DFT results

Compound  Space group  System  Functional  Remark  Result  lab value
orthorhombic CBr4N2S3  Pna21  -  PET-OMAD-S+D3(BJ) (machine-learned potential)  -  wavenumber of the lowest-lying optical phonon at the Brillouin zone centre (negative if imaginary) 33.18 cm-1  -
rhombohedral SrPdBr6  R-3m  -  PBEsol+DMFT  -  maximum PM-phase persistent d-shell moment 0.000 μ_B; largest instantaneous d-shell magnetic moment 0.991 μ_B  -
orthorhombic BaAsF  Cmcm  positive charge carriers (holes)  r²SCAN + spin-orbit coupling  The undoped crystal's own electrons and holes change the coefficient by 10 μV/K or more up to 10²⁰ per cm³ at 300 K, up to 10²¹ at 600 K and up to 10²¹ at 900 K, and the second set's often at heavier doping and lower temperature too. Those values, of which some even have their sign reversed, hang on the overlap, and on giving electrons and holes the same relaxation time. r2SCAN can close a real gap. HSE06 gives these bands no gap  largest ratio of power factor to scattering time at room temperature 0.67 ×10¹⁰ W/(m K² s); largest ratio of power factor to scattering time at 600 K 0.0024 ×10¹⁰ W/(m K² s); largest ratio of power factor to scattering time at 900 K 0.011 ×10¹⁰ W/(m K² s)  -
P4mm BaTiO3(110) on Fd-3m Ge(110), fit 2  -  -  r²SCAN+rVV10 with HSE06 band edges  -  barrier height for holes going from BaTiO3 to Ge -3.43 eV; barrier height for electrons going from Ge to BaTiO3 -0.812 eV  the interface of Ge with BaTiO3: conduction band offset 0.1 eV (in size, approximate; epitaxial a-axis film on Ge with half-monolayer Sr template)
monoclinic CrV2Te6  C2/m  -  r²SCAN+rVV10  -  DOS at the Fermi level (SOC included) 0.47 per eV per atom  -
Zr6AlSn  P-6m2  -  r2SCAN  -  real relative permittivity (n² − k²) at 633 nm 0.43; imaginary part of the dielectric constant at a wavelength of 633 nm 23  -
orthorhombic Y6CoRh  Pmn21  -  r2SCAN  -  g(E_F) 1.00 per eV per atom  -
cubic LiCaZrAu  F-43m  -  r2SCAN  -  ΔE_f -0.18 eV/atom  -